First-principles data

| compound | symmetry | case | lab value | theory | remark | result |
|---|---|---|---|---|---|---|
| CaWO4 (calcium tungstate) | #13 | T/K = 300 | CaWO4 (I41/a): thermal conductivity = 4.6 W/(m K) (single crystal) | r2SCAN | - | lattice thermal conductivity (a) 3.1 W/(m K); lattice thermal conductivity (b) 2.0 W/(m K); lattice thermal conductivity (c) 4.3 W/(m K) |
| spinel zinc chromite | - | T/K = 600 | - | r2SCAN+U | - | lattice thermal conductivity 20 W/(m K); isotopically pure lattice thermal conductivity 20 W/(m K); lattice thermal conductivity in 100 nm grains 10 W/(m K); lattice thermal diffusivity 5.3 mm²/s; isochoric heat capacity 3.67 MJ/(m³ K); heat capacity weighted anharmonic linewidth percent of frequency 1.3 |
| MgCu2O4 | #88 | T/K = 600 | - | r2SCAN | - | lattice thermal conductivity (a) 3.1 W/(m K); lattice thermal conductivity (b) 3.1 W/(m K); lattice thermal conductivity (c) 3.1 W/(m K) |
| SnCaBa | #62 | T/K = 300 | - | r2SCAN | - | lattice thermal conductivity 1.6 W/(m K); isotopically pure lattice thermal conductivity 1.6 W/(m K); lattice thermal conductivity in 100 nm grains 1.2 W/(m K); lattice thermal diffusivity 1.5 mm²/s; isochoric heat capacity 1.06 MJ/(m³ K); heat capacity weighted anharmonic linewidth percent of frequency 1.4 |
| β-molybdenum diboride | #166 | T/K = 600 | - | r2SCAN | metallic, and in good metals electrons carry most of the heat; by r2SCAN, their part is 74 W/(m K) at 300 K; the lattice part leaves out scattering by electrons, so may be too high | lattice thermal conductivity (a) 35 W/(m K); lattice thermal conductivity (b) 35 W/(m K); lattice thermal conductivity (c) 28 W/(m K) |
| infinite-layer SrCuO2 | P4/mmm | at 600 K | - | r2SCAN | - | lattice thermal conductivity 4.6 W/(m K); isotopically pure lattice thermal conductivity 4.6 W/(m K); lattice thermal conductivity in 100 nm grains 3.7 W/(m K); lattice thermal diffusivity 1.5 mm²/s; isochoric heat capacity 3.02 MJ/(m³ K); heat capacity weighted anharmonic linewidth percent of frequency 5.6 |
| Ga5P3Se2S | #25 | T/K = 600 | - | r2SCAN | - | lattice thermal conductivity 7.5 W/(m K); isotopically pure lattice thermal conductivity 7.7 W/(m K); lattice thermal conductivity in 100 nm grains 4.4 W/(m K); lattice thermal diffusivity 4.1 mm²/s; isochoric heat capacity 1.83 MJ/(m³ K); heat capacity weighted anharmonic linewidth percent of frequency 1.8 |
| In3RbS5 | #10 | T/K = 300 | - | r2SCAN+rVV10 | - | lattice thermal conductivity 0.90 W/(m K); isotopically pure lattice thermal conductivity 0.91 W/(m K); lattice thermal conductivity in 100 nm grains 0.82 W/(m K); lattice thermal diffusivity 0.57 mm²/s; isochoric heat capacity 1.57 MJ/(m³ K); heat capacity weighted anharmonic linewidth percent of frequency 5.5 |